[r²SCAN] Ta5Mn3 in P4/mmm: convex hull distance ΔE_hull = 13 meV per atom, E_coh per atom = 6.27 eV/atom, density of states at the Fermi level = 0.30 per eV per atom, γ_bare = 5.60 mJ/(mol K²), density = 14.65 g/cm^3, energy of formation including the spin-orbit interaction = -0.100 eV/atom
[r²SCAN] La2Ag in P4/mmm: convex hull distance ΔE_hull = 16 meV per atom, E_coh per atom = 3.74 eV/atom, density of states at the Fermi level = 1.16 per eV per atom, γ_bare = 8.22 mJ/(mol K²), density = 6.91 g/cm^3
[r²SCAN] Nb4NiP in P4/mcc: convex hull distance ΔE_hull = 107 meV per atom, E_coh per atom = 6.13 eV/atom, density of states at the Fermi level = 0.72 per eV per atom, γ_bare = 10.26 mJ/(mol K²), density = 8.18 g/cm^3
[PBEsol+DMFT] Co2PtNi3 in Amm2: Sommerfeld coefficient γ = 131.46 mJ/(mol K²)
[r²SCAN] Ca8Zn2P in C2/m: convex hull distance ΔE_hull = 63 meV per atom, E_coh per atom = 2.43 eV/atom, density of states at the Fermi level = 0.64 per eV per atom, γ_bare = 16.6 mJ/(mol K²), density = 2.11 g/cm^3
[r²SCAN] SrMgZn in P21/c: convex hull distance ΔE_hull = 25 meV per atom, E_coh per atom = 1.81 eV/atom, density of states at the Fermi level = 0.64 per eV per atom, γ_bare = 4.53 mJ/(mol K²), density = 3.51 g/cm^3
[PBEsol+DMFT] TaTiP in Pnma: Sommerfeld coefficient γ = 3.594 mJ/(mol K²)
[r²SCAN] Ag2ZnSiO4 in I-4: heat capacity C_v at 50 K = 51.2 J/(mol K), heat capacity C_v at 100 K = 85.6 J/(mol K), heat capacity C_v at 200 K = 128.8 J/(mol K), heat capacity C_v at 298 K = 152.8 J/(mol K), heat capacity C_v at 600 K = 183.2 J/(mol K), heat capacity C_v at 1000 K = 192.8 J/(mol K)
[r²SCAN] Ti4VAu3 in P4/mmm: convex hull distance ΔE_hull = 59 meV per atom, E_coh per atom = 4.55 eV/atom, density of states at the Fermi level = 0.93 per eV per atom, γ_bare = 17.44 mJ/(mol K²), density = 10.45 g/cm^3, energy of formation including the spin-orbit interaction = -0.367 eV/atom
[r²SCAN] Y2Mg17 in R-3m: convex hull distance ΔE_hull = 14 meV per atom, E_coh per atom = 1.99 eV/atom, density of states at the Fermi level = 0.39 per eV per atom, γ_bare = 17.5 mJ/(mol K²), density = 2.16 g/cm^3
[PBEsol+DMFT] TaVAl in Imma: Sommerfeld coefficient γ = 6.675 mJ/(mol K²)
[PBEsol+DMFT] CMo2 in P-3m1, (10-10) biaxial strain, ε = +0.75%: Sommerfeld coefficient γ = 3.663 mJ/(mol K²); vs experiment: unstrained CMo2 (alpha-CMo2, orthorhombic, Pbcn): Sommerfeld coefficient 6.81 mJ/(mol K²) (polycrystal, nominal composition Mo0.65C0.35, calorimetry)
[r²SCAN] Ba2SrB18 in P4/mmm: convex hull distance ΔE_hull = 2 meV per atom, E_coh per atom = 6.10 eV/atom, density of states at the Fermi level = 0.01 per eV per atom, γ_bare = 0.4 mJ/(mol K²), density = 4.04 g/cm^3
[r2SCAN+rVV10] In2GaBi2 in Ibam: convex hull distance ΔE_hull = 121 meV per atom, E_coh per atom = 2.59 eV/atom, density of states at the Fermi level = 0.47 per eV per atom, γ_bare = 5.50 mJ/(mol K²), density = 9.04 g/cm^3, energy of formation including the spin-orbit interaction = 0.086 eV/atom
[r²SCAN] ScFe2C2 in Fddd: convex hull distance ΔE_hull = 124 meV per atom, E_coh per atom = 5.86 eV/atom, density of states at the Fermi level = 0.62 per eV per atom, γ_bare = 7.35 mJ/(mol K²), density = 5.83 g/cm^3
[PBEsol+DMFT] Ti4O5 in I4/m, (001) biaxial strain, ε = -2%: Sommerfeld coefficient γ = 11.907 mJ/(mol K²)